- titanium aluminum antimonide (Ti$_{10}$Al$_3$Sb$_3$) in #189: r²SCAN calculated bandgap 0.0 eV
- ordered MgSe$_{0.75}$S$_{0.25}$ in #160: r²SCAN+rVV10 calculated bandgap 3.3 eV
- KSbBr$_4$ in #12: rev-vdW-DF2 calculated bandgap 1.6 eV
- AuGe$_4$P$_2$ in #12: WC calculated bandgap 0.0 eV
- sodium lanthanum titanium oxide (NaLaTiO$_4$) in #129, (100) surface plane, 7.5 Å thick: HSE06 calculated bandgap 4.7 eV
- Sr-In compound SrIn$_2$ in #141: HSE06 calculated bandgap 0.0 eV
- gold aluminum gallium oxide (Au$_3$AlGa$_2$O$_6$) in #12: HSE06 calculated bandgap 1.4 eV
- B2 FeSi, +2% biaxial strain parallel to (111): N12-SX calculated bandgap 0.0 eV [observed: unstrained FeSi (P213): band gap = 0.04 eV (approximate value, correlation-induced gap)]
- TiRu4Ge3 in I4/mmm, (100) surface, 4.2 Å film: PBEsol calculated bandgap 0.0 eV
- sodium actinium aluminum hydride (Na$_2$AcAlH$_8$) in #10: HSE06 calculated bandgap 2.4 eV
- Pb$_4$CdS$_3$Se$_2$ in #160: HSE06 calculated bandgap 1.0 eV
- AcSeF in P63/mmc: r²SCAN calculated bandgap 2.6 eV
- CuIn$_2$PSe$_2$ in #119, at a pressure of 8 GPa: HSE06 calculated bandgap 1.2 eV
- YBiOS$_2$ in #46: rev-vdW-DF2 calculated bandgap 1.5 eV
- NbAg2 in P6/mmm: HSE06 calculated bandgap 0.0 eV
- PtSi4 in Ccce: HSE12s calculated bandgap 0.0 eV